DFT results

formula	symmetry	theory	result
Ti4AuZnC2	P-6m2	r2SCAN meta-GGA	volume of the unit cell (8 atoms) 110.0 Å³
Ta2NbSbO10	Pm	GGA-PBEsol	volume of the conventional unit cell 231.2 Å³; number of formula units Z 1
SrIr2Ge2	I4/mmm	rev-vdW-DF2	unit cell volume 193.0 Å³; number of formula units Z 2
MgIn5O8	F-43m	SevenNet-0 (machine-learned potential)	unit-cell volume 788.5 Å³; number of atoms in the cell 56
CsRb2	Fd-3m	r2SCAN meta-GGA	unit cell volume 2578 Å³; number of atoms in the cell 24
RuCuAl2	P4/mmm	DFT-LDA	conventional cell volume (4 atoms) 51.02 Å³; volume per atom 12.75 Å³
V3Co4Zn	P4/mmm	r2SCAN meta-GGA	conventional cell volume (Z = 1) 94.64 Å³; volume per atom 11.83 Å³
Fe2ZrS7	Cm	r2SCAN+rVV10	volume of the conventional unit cell (Z = 4) 810.0 Å³